Simulation summary

TaSeS in R3m by r²SCAN+rVV10 → electric field gradient V$_{zz}$ at S -2.74 ×10²¹ V/m², EFG asymmetry parameter η at the S site 0.00, absolute value of the nuclear quadrupole coupling constant of sulfur 4.59 MHz, frequency of the uppermost S NQR line 2.30 MHz
MgHf2Pd3 in P-3m1 by r2SCAN → electric field gradient V$_{zz}$ at Mg 0.26 ×10²¹ V/m², EFG asymmetry parameter η at the Mg site 0.00, absolute value of the nuclear quadrupole coupling constant of magnesium 1.23 MHz, frequency of the uppermost Mg NQR line 0.369 MHz
C$_{15}$H$_{19}$NO$_{3}$ in P2$_{1}$, No. 4 by r²SCAN+rVV10 → electric field gradient V$_{zz}$ at N -10.7 ×10²¹ V/m², EFG asymmetry parameter η at the N site 0.03, absolute value of the nuclear quadrupole coupling constant of nitrogen 5.30 MHz, frequency of the uppermost N NQR line 4.01 MHz
Ca$_{4}$GaNbO$_{8}$ (calcium gallium niobium oxide) in P2$_{1}$/c, No. 14 by r2SCAN → electric field gradient V$_{zz}$ at Ga 4.33 ×10²¹ V/m², EFG asymmetry parameter η at the Ga site 0.80, absolute value of the nuclear quadrupole coupling constant of gallium 17.9 MHz, frequency of the uppermost Ga NQR line 9.86 MHz, electric field gradient V$_{zz}$ at Nb 3.28 ×10²¹ V/m², EFG asymmetry parameter η at the Nb site 0.83
BaInAsO in Pmc2$_{1}$, No. 26 by r²SCAN+rVV10 → electric field gradient V$_{zz}$ at O 7.70 ×10²¹ V/m², EFG asymmetry parameter η at the O site 0.72, absolute value of the nuclear quadrupole coupling constant of oxygen 4.77 MHz, frequency of the uppermost O NQR line 1.32 MHz
Y$_{2}$FeIr$_{4}$B$_{4}$ (yttrium iron iridium boride) in Fmmm, No. 69 by r2SCAN → electric field gradient V$_{zz}$ at Y -8.40 ×10²¹ V/m², EFG asymmetry parameter η at the Y site 0.81, electric field gradient V$_{zz}$ at Fe -3.83 ×10²¹ V/m², electric field gradient V$_{zz}$ at B 0.91 ×10²¹ V/m², EFG asymmetry parameter η at the B site 0.84
Tb$_{2}$Mg$_{3}$Ni$_{2}$ intermetallic in Cmmm, No. 65 by r2SCAN → electric field gradient V$_{zz}$ at Ni 5.89 ×10²¹ V/m², EFG asymmetry parameter η at the Ni site 0.66, absolute value of the nuclear quadrupole coupling constant of nickel 23.1 MHz, frequency of the uppermost Ni NQR line 12.4 MHz
Nb6Mn5Fe in Immm by r2SCAN → electric field gradient V$_{zz}$ at Fe 1.74 ×10²¹ V/m², EFG asymmetry parameter η at the Fe site 0.05
Ba$_{3}$Pd$_{4}$Ag$_{2}$ intermetallic in C2/m, No. 12 by r2SCAN → electric field gradient V$_{zz}$ at Ag 11.7 ×10²¹ V/m², EFG asymmetry parameter η at the Ag site 0.03
Hf2PdAu6 in C2/m by r2SCAN → electric field gradient V$_{zz}$ at Pd -9.22 ×10²¹ V/m², EFG asymmetry parameter η at the Pd site 0.30
YIrSn$_{3}$ intermetallic in I4mm, No. 107 by r2SCAN → electric field gradient V$_{zz}$ at Y -0.54 ×10²¹ V/m², EFG asymmetry parameter η at the Y site 0.00
Ti$_{3}$WIr$_{2}$ intermetallic in Cmmm, No. 65 by r2SCAN → electric field gradient V$_{zz}$ at W -26.6 ×10²¹ V/m²
EuOI in P4/nmm, No. 129 by r²SCAN+rVV10 → electric field gradient V$_{zz}$ at O -1.30 ×10²¹ V/m², EFG asymmetry parameter η at the O site 0.00, absolute value of the nuclear quadrupole coupling constant of oxygen 0.804 MHz, frequency of the uppermost O NQR line 0.241 MHz, electric field gradient V$_{zz}$ at I -9.78 ×10²¹ V/m², EFG asymmetry parameter η at the I site 0.00
SiI$_{3}$ in R$\bar{3}$, No. 148 by r²SCAN+rVV10 → electric field gradient V$_{zz}$ at Si -3.41 ×10²¹ V/m², EFG asymmetry parameter η at the Si site 0.00, electric field gradient V$_{zz}$ at I 75.5 ×10²¹ V/m², EFG asymmetry parameter η at the I site 0.02, absolute value of the nuclear quadrupole coupling constant of iodine 1256 MHz, frequency of the uppermost I NQR line 377 MHz
LaAgCdAs$_{2}$ (lanthanum silver cadmium arsenide) in P3m1, No. 156 by r2SCAN → electric field gradient V$_{zz}$ at La 2.83 ×10²¹ V/m², EFG asymmetry parameter η at the La site 0.00, absolute value of the nuclear quadrupole coupling constant of lanthanum 14.1 MHz, frequency of the uppermost La NQR line 3.03 MHz, electric field gradient V$_{zz}$ at Ag 3.11 ×10²¹ V/m², EFG asymmetry parameter η at the Ag site 0.00
Bi$_{2}$MnSnO$_{6}$ (bismuth manganese tin oxide) in R3, No. 146 by r²SCAN+U → electric field gradient V$_{zz}$ at Mn 3.15 ×10²¹ V/m², EFG asymmetry parameter η at the Mn site 0.01, absolute value of the nuclear quadrupole coupling constant of manganese 25.1 MHz, frequency of the uppermost Mn NQR line 7.54 MHz, electric field gradient V$_{zz}$ at Sn 3.89 ×10²¹ V/m², EFG asymmetry parameter η at the Sn site 0.01
monoclinic KYW$_{2}$O$_{8}$ by r2SCAN → electric field gradient V$_{zz}$ at W 30.4 ×10²¹ V/m², EFG asymmetry parameter η at the W site 0.81
LaAu2Al4Si in P4/nmm by r2SCAN → electric field gradient V$_{zz}$ at La 10.9 ×10²¹ V/m², EFG asymmetry parameter η at the La site 0.00, absolute value of the nuclear quadrupole coupling constant of lanthanum 54.4 MHz, frequency of the uppermost La NQR line 11.7 MHz, electric field gradient V$_{zz}$ at Al 1.49 ×10²¹ V/m², EFG asymmetry parameter η at the Al site 0.55
La$_{2}$MgZr intermetallic in P4/mmm, No. 123 by r2SCAN → electric field gradient V$_{zz}$ at La -12.7 ×10²¹ V/m², EFG asymmetry parameter η at the La site 0.00, absolute value of the nuclear quadrupole coupling constant of lanthanum 63.5 MHz, frequency of the uppermost La NQR line 13.6 MHz, electric field gradient V$_{zz}$ at Mg -0.18 ×10²¹ V/m², EFG asymmetry parameter η at the Mg site 0.00
Ho$_{2}$GeI$_{2}$ in R$\bar{3}$m, No. 166 by r²SCAN+rVV10 → electric field gradient V$_{zz}$ at Ge 0.189 ×10²¹ V/m², EFG asymmetry parameter η at the Ge site 0.00, absolute value of the nuclear quadrupole coupling constant of germanium 0.896 MHz, frequency of the uppermost Ge NQR line 0.149 MHz, electric field gradient V$_{zz}$ at I 0.97 ×10²¹ V/m², EFG asymmetry parameter η at the I site 0.00
Sn$_{2}$P$_{2}$S$_{6}$ in R$\bar{3}$, No. 148 by r²SCAN+rVV10 → electric field gradient V$_{zz}$ at Sn 0.23 ×10²¹ V/m², EFG asymmetry parameter η at the Sn site 0.00, electric field gradient V$_{zz}$ at P -0.66 ×10²¹ V/m², EFG asymmetry parameter η at the P site 0.00, electric field gradient V$_{zz}$ at S 16.5 ×10²¹ V/m², EFG asymmetry parameter η at the S site 0.14
TlInPaBr$_{6}$ (thallium indium protactinium bromide) in P$\bar{3}$1c, No. 163 by r²SCAN+rVV10 → electric field gradient V$_{zz}$ at Br -8.29 ×10²¹ V/m², EFG asymmetry parameter η at the Br site 0.62, absolute value of the nuclear quadrupole coupling constant of bromine 61.9 MHz, frequency of the uppermost Br NQR line 32.9 MHz
Nb$_{3}$CrGa$_{2}$C$_{2}$ (niobium chromium gallium carbide) in P3m1, No. 156 by r2SCAN → electric field gradient V$_{zz}$ at Cr 0.52 ×10²¹ V/m², EFG asymmetry parameter η at the Cr site 0.00, absolute value of the nuclear quadrupole coupling constant of chromium 1.88 MHz, frequency of the uppermost Cr NQR line 0.938 MHz
(VO)$_{2}$(SeO$_{3}$)$_{2}$·5H$_{2}$O in C2/c, No. 15 by r²SCAN+U+rVV10 → electric field gradient V$_{zz}$ at V 3.96 ×10²¹ V/m², EFG asymmetry parameter η at the V site 0.55, absolute value of the nuclear quadrupole coupling constant of vanadium 4.98 MHz, frequency of the uppermost V NQR line 1.03 MHz, electric field gradient V$_{zz}$ at Se -35.0 ×10²¹ V/m², EFG asymmetry parameter η at the Se site 0.11